Formula & Space group & Theory & Result \\
\hline
InAl₃SbAs₃ & Pmm2 & HSE06 & volume of the conventional unit cell 205.6 Å³; number of atoms in the cell 8; volume per atom 25.71 Å³ \\
RuCo3Al4 & P4/mmm & OFR2 & unit cell volume 93.93 Å³; number of formula units Z 1; volume per atom 11.74 Å³ \\
Ge₂SiO₆ & C2/m & r²SCAN+rVV10 & unit cell volume (36 atoms) 365.4 Å³ \\
NaCuS & P6₃/mmc & PBEsol & unit cell volume (6 atoms) 105.5 Å³ \\
wurtzite-derived Zn₂PN₃ & - & HSE06 & volume of the conventional unit cell (Z = 4) 251.5 Å³; volume per atom 10.48 Å³ \\
Ca₃Y₄Te₉ & R3̄m & r²SCAN & conventional cell volume (hexagonal axes, Z = 3) 1664 Å³ \\
PbBi2O6 & P-31m & PBEsol & volume of the conventional unit cell 143.4 Å³; number of formula units Z 1; volume per atom 15.93 Å³ \\
La₄ZnCdAs₈ & I4̄2m & PET-OMat-S (machine-learned potential) & unit cell volume (28 atoms) 698.5 Å³; volume per atom 24.95 Å³ \\
InAl₃O₆ & Cm & PBEsol & volume of the unit cell 211.8 Å³; number of formula units Z 2 \\
Pd₅Cu₃ & I4mm & PBEsol & conventional cell volume (16 atoms) 214.6 Å³ \\
Cd2Zn & Fm-3m & r²SCAN & unit cell volume 256.9 Å³; number of atoms in the cell 12 \\
CaYAgSSe₂ & Cmcm & r²SCAN & conventional cell volume (Z = 4) 562.5 Å³ \\
Mg3Sb2 & P-3m1 & vdW-DF-cx & unit cell volume 130.3 Å³; number of formula units Z 1 \\
C15 SrIr₂ & - & LDA & cell volume V 435.8 Å³; number of atoms in the cell 24 \\
AgCuIn₂Se₄ & Aem2 & PBEsol & unit-cell volume 845.8 Å³; number of formula units Z 4 \\
LaI3 & Cmcm & r²SCAN+D4 & unit cell volume (Z = 4) 639.8 Å³ \\